Computed values

1. Cs3CuPdS4 [Cmc21, no. 36], element: Cu: harmonic phonons in HSE06 (as a correction to r²SCAN's) ω_upper/ω_lower of the lowest phonon gap (HSE06, 1 if none) 1.12, E_ZPE from HSE06 phonons 28.7 meV atom⁻¹, lattice vibrational entropy at 298 K from HSE06 harmonic phonons 374.4 J/(mol K), HSE06 harmonic constant-volume heat capacity CV at 298 K 209.7 J/(mol K), HSE06 Cu-projected mean phonon frequency 202 cm⁻¹, average Cu force constant calculated with the HSE06 hybrid functional 209 N/m